r²SCAN run on NbPd5Cu2 intermetallic [I4/mmm] finished: resistivity–mean free path product along the worst axis = 23.4 ×10⁻¹⁶ Ω m²
r²SCAN run on Y5CS5 [C2/m] finished: resistivity–mean free path product along the worst axis = 43.5 ×10⁻¹⁶ Ω m²
r²SCAN run on Pd2CuIn intermetallic [Pmmn] finished: resistivity–mean free path product along the worst axis = 15.9 ×10⁻¹⁶ Ω m²
r²SCAN run on Ag3Au4 intermetallic [I4/mmm] finished: resistivity–mean free path product along the worst axis = 10.6 ×10⁻¹⁶ Ω m²